Calculated properties

crystal & space group & method & unscreened Drude plasma energy [eV] & smallest principal Drude plasma energy ħω_p [eV] & lowest plasmon energy [eV] & −ε′/ε″ (633 nm) & fraction of incident sunlight absorbed by an opaque specimen [%] & visible light transmission (VLT) through a 10 nm film [%] \\
\hline
YScTe2 & P-3m1, No. 164 & r2SCAN+rVV10 & 3.23 & 2.90 & 16.54 & 0.15 & 58 & 64 \\